Calculated properties

Calculations on the cubic LaMg₂(110)/tetragonal CdZnTe₂(112) [zincblende (110)] interface with r²SCAN+rVV10 yield a closest atomic contact across the interface of 2.63 Å and an interface dipole Δ of -1.05 eV.